Simulation summary

Task: estimate the hybrid DFT (HSE06) result for the rubidium gadolinium telluride RbGdTe4 (No. 125) (remark: other calculations of this phase find no net moment).
Answer: total spin moment 7.00 μB/formula unit

Task: estimate the DFT (LDA) result for intermetallic ScCo2Sn (No. 123) (remark: other calculations of this phase find no net moment).
Answer: magnetic moment 0.7 μB per formula unit

Q: What does DFT (PBE) give for Fe2O3 (P3121)?
A: The magnetic moment is 0.00 μB per formula unit.

Task: estimate the HSE06+D3 result for Mn5Si3O12 garnet (remark: D3 may have made this false).
Answer: magnetic moment 23.0 μB per formula unit

Task: estimate the DFT (PBE) result for the lanthanum manganese iodide La2Mn2I (No. 194).
Answer: magnetic moment 0.00 μB per formula unit

Task: estimate the DFT (r2SCAN) result for ScFe4Ga (F-43m).
Answer: net moment 8.88 μB per formula unit

Task: estimate the r²SCAN+rVV10 result for the manganese chromium oxide MnCr2O5 (No. 63).
Answer: magnetic moment 0.00 μB per formula unit

Q: What does DFT (r2SCAN) give for CrMn2Pd (Fm-3m)?
A: The net magnetic moment is 12.41 μB/formula unit.

Task: estimate the BEEF-vdW result for Nb2Ir5Mn (Amm2) (remark: other calculations of this phase find no net moment).
Answer: net magnetic moment 2.54 μB/formula unit

Task: estimate the DFT (LDA) result for 3C-CrBaO3 (remark: not the ground state).
Answer: net magnetic moment per formula unit 1.92 μB

Q: What does DFT (r2SCAN) give for Ge3TeI2Br2 (No. 5)?
A: The total magnetic moment is 0.00 μB/formula unit.

Q: What does DFT (r2SCAN) give for Al2TlKAs4S10 (No. 1)?
A: The magnetic moment is 0.00 μB per formula unit.

Task: estimate the r²SCAN+U result for Rb2ScNp3O12 (C2/m).
Answer: net moment 0.00 μB per formula unit

Task: estimate the DFT (r2SCAN) result for the tantalum nickel boride Ta4NiB (No. 125).
Answer: magnetic moment 0.00 μB per formula unit

Task: estimate the DFT (PBEsol) result for intermetallic Sc2Mg (No. 63).
Answer: total magnetic moment 0.00 μB per formula unit

Q: What does hybrid DFT (HSE06) give for ScMn2 (Fd-3m) (remark: doubtful: the cell isn't fully relaxed; other calculations of this phase find no net moment)?
A: The total magnetic moment is 6.04 μB/formula unit.